crystal; symmetry; method; result
IrOs3Hf2Ge2; P-4m2; DFT (r2SCAN); "volume of the unit cell 124.2 Å³; number of atoms in the cell 8"
VLi3O4; I-43m; hybrid DFT (HSE06); "volume of the unit cell (Z = 8) 533.8 Å³; volume per atom 8.340 Å³"
Co6Mn2TiAs6; R-3; DFT (r2SCAN); "volume of the unit cell (hexagonal axes) 664.2 Å³; number of formula units Z 3"
ZnPtLu2; Fm-3m; DFT (r2SCAN); volume of the unit cell (Z = 4) 321.3 Å³
ZnCd3Se4; Pm; DFT (r2SCAN); "cell volume V 218.2 Å³; number of formula units Z 1"
Zr2CIn MAX phase; -; DFT (r2SCAN); "unit cell volume 147.3 Å³; number of formula units Z 2"
TmAg2AsS4; P2; DFT (r2SCAN); "unit-cell volume 169.0 Å³; number of atoms in the cell 8; volume per atom 21.12 Å³"
Al5Cu2Co2Ir; C2/m; DFT (r2SCAN); volume of the unit cell (20 atoms) 268.2 Å³
Ag2PbSi; P63/mmc; revPBE; unit cell volume (8 atoms) 188.4 Å³
CaLa2Pt3; P4/mmm; HISS; "cell volume V 141.9 Å³; number of formula units Z 1; volume per atom 23.65 Å³"
C3O3N3Cl3; C2/c; r²SCAN+D4; "conventional cell volume 759.4 Å³; number of formula units Z 4; volume per atom 15.82 Å³"
SnNa2Br6; P-31m; vdW-DF3-opt2; "volume of the unit cell (9 atoms) 277.9 Å³; volume per atom 30.88 Å³"